Simulation summary

- sodium plumbate in #12: r2SCAN hole mass (at 9° from a) 3.9 m_e, hole mass (along b) 6.3 m_e, hole mass (at 9° from the normal to the ab plane) 12 m_e
- Au5Ag7 in #25: r2SCAN mean Bader basin volume (Ag) 16.4 Å³, mean Bader basin volume (Au) 18.7 Å³
- stibioclaudetite (SbAsO3), oxygen vacancy (V_O), crystallographic site 4e at (0.14, 0.21, 0.57), synthesis conditions most favoring the defect: r²SCAN+rVV10 with HSE06 band edges (remark: further charges may be stable) formation energy with Fermi level at valence band top (charge +2) -2.07 eV, formation energy with Fermi level at valence band top (charge +1) -0.30 eV, formation energy with Fermi level at valence band top (charge 0) 1.09 eV, formation energy with Fermi level at valence band top (charge -1) 5.17 eV, formation energy with Fermi level at valence band top (charge -2) 8.44 eV
- Ti4RuRh in P4/mmm: PBEsol density of states within about 0.2 eV of the Fermi level 0.744 states/eV per atom
- Nb5ZrC4 in #12: r2SCAN mean Bader charge (Zr) 1.92 e, mean Bader charge (Nb) 1.16 e, mean Bader charge (C) -1.93 e
- NbZnGaAl in I-4m2: r2SCAN elastic constant (C11) 212 GPa, elastic constant (C12) 156 GPa, elastic constant (C13) 55.6 GPa, elastic constant (C33) 247 GPa, elastic constant (C44) 95.0 GPa, elastic constant (C66) 165 GPa
- Y8CAs3Te3 in #166: r²SCAN+rVV10 interband ε2 (3 eV) 5.8, interband ε2 (5 eV) 8.7
- Ta2Ti2CN in Imm2: PBEsol longitudinal speed of sound in a polycrystal 5.706 km/s, transverse speed of sound in a polycrystal 2.886 km/s, elastic Debye temperature 408.1 K